DFT results

When Ti3Zn2In (No. 123) is calculated with DFT (PBEsol), the cell volume V is 96.24 Å³ and the number of atoms in the cell is 6.

When Zn2SeCl2 (P-4m2) is calculated with r2SCAN+rVV10, the unit cell volume (Z = 2) is 230.9 Å³ and the volume per atom is 23.09 Å³.

We ran HSE06 hybrid DFT on K2PbTa2O7 (No. 139) and found that its conventional cell volume (Z = 2) is 348.5 Å³ and its volume per atom is 14.52 Å³.

We ran DFT-LDA on 1T-PtSe2 (P-3m1) (remark: doubtful: it relaxed to a cell whose proportions differ from the given one's by over 8%) and found that its conventional cell volume (3 atoms) is 57.55 Å³.

When KPbPuCl6 (No. 102) is calculated with r2SCAN+U, the cell volume V (Z = 2) is 608.9 Å³.

We ran optPBE-vdW on MgLa2GaN (No. 123) and found that its conventional cell volume (Z = 1) is 114.9 Å³ and its volume per atom is 22.98 Å³.

We ran r2SCAN meta-GGA on Ti5Mn4In (No. 123) and found that its unit cell volume is 147.1 Å³, its number of formula units Z is 1 and its volume per atom is 14.71 Å³.

We ran r2SCAN+rVV10 on Cs2CuScI6 (Fm-3m) and found that its cell volume (Z = 4) is 1515 Å³.

When SrZnGeO4 (No. 82) is calculated with HSE06 hybrid DFT, the unit-cell volume is 204.1 Å³ and the number of atoms in the cell is 14.

When Ca4Ga3Ge (No. 25) is calculated with r2SCAN meta-GGA, the unit-cell volume is 207.1 Å³ and the number of atoms in the cell is 8.

We ran PET-OMat-S (machine-learned potential) on AuInS2 (No. 122) and found that its volume of the conventional unit cell (16 atoms) is 397.8 Å³.

We ran DFT (PBEsol) on La3Li2Sn2 (No. 71) and found that its conventional cell volume is 396.1 Å³, its number of formula units Z is 2 and its volume per atom is 28.29 Å³.